Calculated properties

Compound & Space group & Case & Method & Remark & Result \\
\hline
Co2PtGaGe & Amm2, #38 & under 6 GPa & MACE-MPA-0 (machine-learned potential) & - & average volume per atom 14.5 Å³/atom \\
Sr9Pb3N2 & P-3m1, #164 & - & r²SCAN & - & electron population outside the atomic regions per formula unit 0.42 \\
YNiNbO5 & P-1 & - & r²SCAN+U & - & formation energy from the elements -2.91 eV/atom \\
Hf2Zr3Ga3 & P63/mcm & - & GGA-PBEsol & - & calculated band-gap energy 0.00 eV \\
BeSnP2 & I-42d & - & r²SCAN & - & average volume per atom 19.9 Å³/atom \\
CsZnAs & C2/m, #12 & (010) surface, thickness t = 6.3 Å & LDA+U & doubtful: it includes the strain energy of another functional's geometry & γ_surf 0.51 J/m2 \\
Tl5FeCl8 & F-43m, #216 & - & r²SCAN+U+rVV10 & - & formation energy from the elements -1.07 eV/atom \\
Cu2MoO4 & Fddd, #70 & vacant O site & r²SCAN with HSE06 band edges & - & acceptor level (1-/0) above Ev 1.86 eV; acceptor level (1-/0) below Ec 0.68 eV; double acceptor level (2-/1-) above Ev 2.46 eV; double acceptor level (2-/1-) below Ec 0.08 eV \\